Al<sub>5</sub>C<sub>3</sub>N in No. 186 | HSE06 + spin-orbit coupling | thermopower of the undoped material at 900 K assuming DOS-proportional scattering -856 μV/K
Sr2AuSb in Fm-3m | HSE06 + spin-orbit coupling | thermopower of the undoped material at 600 K assuming DOS-proportional scattering 171 μV/K | thermopower of the undoped material at 900 K assuming DOS-proportional scattering 192 μV/K
Al<sub>2</sub>Sr<sub>3</sub>Si<sub>2</sub> in No. 71 | HSE06 + spin-orbit coupling | thermopower of the undoped material at 300 K assuming DOS-proportional scattering -11 μV/K | thermopower of the undoped material at 600 K assuming DOS-proportional scattering -6 μV/K
ordered Sr<sub>0.5</sub>Ca<sub>1.5</sub>Sn in No. 26 | HSE06 + spin-orbit coupling | thermopower of the undoped material at 300 K assuming DOS-proportional scattering -476 μV/K | thermopower of the undoped material at 600 K assuming DOS-proportional scattering -141 μV/K | thermopower of the undoped material at 900 K assuming DOS-proportional scattering -60 μV/K
CrB-type ZrSi | HSE06 + spin-orbit coupling | thermopower of the undoped material at 300 K assuming DOS-proportional scattering -3 μV/K | thermopower of the undoped material at 600 K assuming DOS-proportional scattering -7 μV/K | thermopower of the undoped material at 900 K assuming DOS-proportional scattering -11 μV/K
WMoSe4 in P-6m2 | HSE06 + spin-orbit coupling | thermopower of the undoped material at 600 K assuming DOS-proportional scattering 440 μV/K | thermopower of the undoped material at 900 K assuming DOS-proportional scattering 350 μV/K
cubic TiS2 in Fd-3m | r2SCAN + spin-orbit coupling (remark: The undoped crystal's own electrons and holes change the coefficient by 10 μV/K or more up to 10¹⁹ per cm³ at 300 K, up to 10²⁰ at 600 K and up to 10²⁰ at 900 K, and the second set's often at heavier doping and lower temperature too. Those values, of which some even have their sign reversed, hang on the gap, and on giving electrons and holes the same relaxation time. r2SCAN usually makes a gap too narrow. HSE06 gives these bands a gap of 0.23 eV) | thermopower of the undoped material at 300 K assuming DOS-proportional scattering -27 μV/K | thermopower of the undoped material at 600 K assuming DOS-proportional scattering -35 μV/K | thermopower of the undoped material at 900 K assuming DOS-proportional scattering -30 μV/K
K2PdSe2 in Immm | r2SCAN + spin-orbit coupling (remark: The undoped crystal's own electrons and holes change the coefficient by 10 μV/K or more up to 10¹⁹ per cm³ at 900 K, and the second set's often at heavier doping and lower temperature too. Those values, of which some even have their sign reversed, hang on the gap, and on giving electrons and holes the same relaxation time. r2SCAN usually makes a gap too narrow. HSE06 gives these bands a gap of 1.62 eV) | thermopower of the undoped material at 600 K assuming DOS-proportional scattering -847 μV/K | thermopower of the undoped material at 900 K assuming DOS-proportional scattering -592 μV/K
Ni<sub>4</sub>Ti<sub>2</sub>ZrSb<sub>4</sub> in No. 121 | r2SCAN + spin-orbit coupling (remark: The undoped crystal's own electrons and holes change the coefficient by 10 μV/K or more up to 10¹⁸ per cm³ at 600 K and up to 10¹⁹ at 900 K, and the second set's often at heavier doping and lower temperature too. Those values, of which some even have their sign reversed, hang on the gap, and on giving electrons and holes the same relaxation time. HSE06 gives these bands a gap of 0.92 eV) | thermopower of the undoped material at 600 K assuming DOS-proportional scattering -534 μV/K | thermopower of the undoped material at 900 K assuming DOS-proportional scattering -388 μV/K